First-principles data

CaK4O9Si3 in Ama2, #40 / DFT-HSE06 / theoretical energy band gap 5.98 eV
Ge5Se6 in C2/m, #12 / DFT-r2SCAN / mean density of states in a window of roughly ±0.4 eV centred on EF 0.402 states/eV per atom
Ag5CeRa2S6 in C2/m, #12 / DFT-r2SCAN / effective mass of electrons 1.50 m_e
Fe2ScSi2 in I4/mmm, #139 / DFT-r2SCAN / zz component of the Sc electric-field-gradient tensor in its principal axis system 0.07 ×10²¹ V/m² / η of the EFG at Sc 0.00 / modulus of the scandium nuclear quadrupole coupling e²Qq/h 0.382 MHz / position of the highest-frequency peak in the scandium NQR spectrum 0.082 MHz / zz component of the Fe electric-field-gradient tensor in its principal axis system 0.55 ×10²¹ V/m² / η of the EFG at Fe 0.00
Bi4GaLa2 in P-4m2, #115 / r2SCAN+rVV10 / unscreened plasma energy of the conduction electrons 4.28 eV / minimum unscreened plasma energy over polarizations 1.04 eV / lowest-energy plasmon 13.18 eV / total solar absorptance of an opaque surface 43 % / visible light transmittance of a 10 nm film 23 % / width of the photon-energy range with hyperbolic dispersion 0.56 eV
Ag3Ni2O6Rh in C2/m, #12 / r2SCAN+U / silver 4d density of states at the Fermi energy per eV per silver atom 0.12 / nickel 3d density of states at the Fermi energy per eV per nickel atom 0.20 / rhodium 4d density of states at the Fermi energy per eV per rhodium atom 1.18 / oxygen 2p density of states at the Fermi energy per eV per oxygen atom 0.32
K2CdO2 in Pbcn, O vacancy, in the growth that favours it most / r2SCAN with HSE06 band edges (remark: further charges may be stable) / defect formation energy E^f for a mid-gap Fermi level 0.40 eV
Ca3Ga2P4 in Pnnm, #58 / DFT-r2SCAN / mean on-site interatomic force constant (IFC) for Ca 83 N/m / mean on-site interatomic force constant (IFC) for Ga 132 N/m / mean on-site interatomic force constant (IFC) for P 128 N/m